Calculated properties

| Compound | Symmetry | Case | Theory | Remark | Result |
|---|---|---|---|---|---|
| Mn6SiGeC2 | I-42m, no. 121 | - | DFT-PBEsol | doubtful | volume per atom 10 Å^3/atom |
| InCuFe2S4 | I-42m | on the lattice of InCuFe2Se4 | DFT-HSE06 | - | magnetic moment per atom 0.0 Bohr magnetons per atom |
| SnMg3O4 | P-4m2, no. 115 | - | MACE-MPA-0 (machine-learned potential) | without LO-TO splitting | highest-frequency Γ mode without LO–TO splitting 553 cm⁻¹ |
| Ge/Zn0.8125Cd0.0625Mg0.125Se heterojunction, coherently strained to (110)-oriented Ge | - | - | HSE06 + SOC | this method failed a lab check: barrier for electrons | conduction band offset of the second layer with respect to the first layer 0.029 eV |
| La2Pd | Pnma | - | DFT-r2SCAN | - | V_zz at the Pd nucleus 8.06 ×10²¹ V/m²; asymmetry parameter η of the Pd EFG tensor 0.46; magnitude of the Pd quadrupole coupling constant 129 MHz; position of the highest-frequency peak in the palladium NQR spectrum 37.1 MHz |
| La2PdAl | P4/mmm, no. 123 | - | DFT-r2SCAN | - | volume per atom 26 Å^3/atom |
| NiZn/AlGaN2 (0001) | - | - | DFT-r2SCAN | - | interfacial energy 1.52 J/m^2 |
| chalcopyrite cadmium silicon phosphide | - | -1% biaxial strain parallel to (100) | SevenNet-l3i5 (machine-learned potential) | - | strain-induced change in total energy 1.142 meV per atom; average of the two in-plane principal stresses (tension taken as positive) -0.852 GPa |
| BaCaFeF7 | P2/c | at 300 K | r2SCAN+U | - | lattice thermal conductivity along the a axis 1.1 W/(m·K); LTC along the b-axis 0.95 W/(m·K); κ_L along c 0.85 W/(m·K) |
| La4AsP2 | Cmcm, no. 63 | - | r2SCAN+rVV10 | - | magnetic moment per atom 0.0 Bohr magnetons per atom |
| Ge3Si2O(PO4)6 | P-31c, no. 163 | - | r2SCAN + SOC | - | spin splitting of the valence band 0.00 meV; valence-band spin-splitting strength α_v 0.00 eV Å; conduction band spin-splitting energy 0.00 meV; spin-splitting coefficient α_CB 0.00 eV Å |
| Ni2Fe3P6TeO24 | R3, no. 146 | - | DFT-HSE06 | - | max. abs. magnetic moment per Fe atom (within atomic spheres) 4.06 μB; max. abs. magnetic moment per Ni atom (within atomic spheres) 1.77 μB; max. abs. magnetic moment per O atom (within atomic spheres) 0.14 μB; max. abs. magnetic moment per Te atom (within atomic spheres) 0.13 μB |